Crystal & Space group & Case & Theory & Result & expt. \\
\hline
Na2FeCuAs2 & Ibam, no. 72 & - & r²SCAN+rVV10 & crystallographic density D_x 4.72 g/cm3; energy relative to competing phases -37 meV/atom; E_coh per atom 3.31 eV per atom; density of states at the Fermi energy 0.04 per eV per atom & - \\
MoO2Br2 & Cc, no. 9 & - & optB86b-vdW & crystallographic density D_x 4.24 g/cm3; energy relative to competing phases -30 meV/atom & - \\
NbCoGe & P63mc & no spin & r2SCAN & crystallographic density D_x 8.56 g/cm3; E_coh per atom 5.41 eV per atom; density of states at the Fermi energy 0.15 per eV per atom & - \\
Os3Sn7 & Im-3m & - & r2SCAN & crystallographic density D_x 11.10 g/cm3; energy relative to competing phases 52 meV/atom; E_coh per atom 4.67 eV per atom; density of states at the Fermi energy 0.56 per eV per atom & - \\
TiAsSe & Immm, no. 71 & - & r²SCAN+rVV10 & crystallographic density D_x 6.26 g/cm3; energy relative to competing phases -1 meV/atom; E_coh per atom 4.58 eV per atom; density of states at the Fermi energy 0.15 per eV per atom & - \\
LiPd & Fd-3m, no. 227 & - & r2SCAN & crystallographic density D_x 6.58 g/cm3; E_coh per atom 3.14 eV per atom; density of states at the Fermi energy 0.40 per eV per atom & - \\
RbPbCl3 & Cmcm, no. 63 & - & r²SCAN+rVV10 & crystallographic density D_x 4.27 g/cm3; energy relative to competing phases 17 meV/atom; E_coh per atom 3.37 eV per atom & - \\
GaGeTe & P-3m1 & - & r²SCAN+rVV10 & crystallographic density D_x 5.41 g/cm3; energy relative to competing phases 0 meV/atom; E_coh per atom 3.48 eV per atom & GaGeTe (rhombohedral, R-3m): density 5.3 g/cm³ (directly measured, below X-ray density) \\